Computed values

Q: What does r2SCAN give for Ge1 Pt3 Sr1 in Cmcm?
A: The field gradient Vzz (Sr) is 2.36 ×10²¹ V/m², the field gradient's asymmetry (Sr) is 0.01, the quadrupole coupling size (Sr) is 17.4 MHz, the highest NQR line (Sr) is 2.90 MHz, the field gradient Vzz (Ge) is -8.84 ×10²¹ V/m² and the field gradient's asymmetry (Ge) is 0.08.

Task: estimate the r2SCAN+rVV10 result for Sb1 Te4 Ti1 in C2/m.
Answer: field gradient Vzz (Ti) 1.38 ×10²¹ V/m², field gradient's asymmetry (Ti) 0.23, quadrupole coupling size (Ti) 8.22 MHz, highest NQR line (Ti) 1.75 MHz, field gradient Vzz (Sb) 5.20 ×10²¹ V/m² and field gradient's asymmetry (Sb) 0.78

Task: estimate the r2SCAN+rVV10 result for Ag1 Br5 K2 Mg1 in Cmc2_1.
Answer: field gradient Vzz (Ag) 4.87 ×10²¹ V/m², field gradient's asymmetry (Ag) 0.68, field gradient Vzz (Mg) -0.25 ×10²¹ V/m², field gradient's asymmetry (Mg) 0.27, quadrupole coupling size (Mg) 1.22 MHz and highest NQR line (Mg) 0.362 MHz

Q: What does r2SCAN+rVV10 give for Rb2LiSbS4 in Fddd?
A: The field gradient Vzz (Rb) is 4.56 ×10²¹ V/m², the field gradient's asymmetry (Rb) is 0.33, the quadrupole coupling size (Rb) is 14.7 MHz, the highest NQR line (Rb) is 7.49 MHz, the field gradient Vzz (Li) is 0.07 ×10²¹ V/m² and the field gradient's asymmetry (Li) is 0.75.